Simulation summary

- iron orthotantalate [I41md]: DFT-HSE06 unit-cell volume 265.9 Å³, number of formula units Z 4, volume per atom 11.08 Å³
- Cs2HfO3 [Cmcm]: r2SCAN+rVV10 cell volume 505.7 Å³, number of formula units Z 4
- aluminium nitride [R-3m]: DFT-r2SCAN cell volume V (hexagonal axes, Z = 6) 138.7 Å³
- CsCd2As2 [I4/mmm]: DFT-r2SCAN unit-cell volume 297.5 Å³, number of atoms in the cell 10
- Nb5V3Au4 [P1]: HISS volume of the conventional unit cell (12 atoms) 198.8 Å³
- La3Rh2ZnGa2 [Imm2]: DFT-PBEsol unit cell volume 710.4 Å³, number of formula units Z 4, volume per atom 22.20 Å³
- nitratine (nitrate of soda) [R-3c]: DFT-r2SCAN unit cell volume (hexagonal axes, Z = 6) 363.3 Å³, volume per atom 12.11 Å³
- HfBi3 [Cmcm]: DFT-r2SCAN conventional cell volume (16 atoms) 449.1 Å³
- Sr2In6Cd [P-3m1]: WC cell volume V (9 atoms) 246.4 Å³
- PtCu [Pmmn]: PET-OMAD-S (machine-learned potential) conventional cell volume 53.89 Å³, number of formula units Z 2, volume per atom 13.47 Å³
- HfTi3N4Cl4 [Cmm2]: PET-OMAD-S+D3(BJ) (machine-learned potential) cell volume 388.6 Å³, number of formula units Z 2
- Hf4ZrCo5 [P4/mmm]: DFT-PBEsol cell volume 151.3 Å³, number of formula units Z 1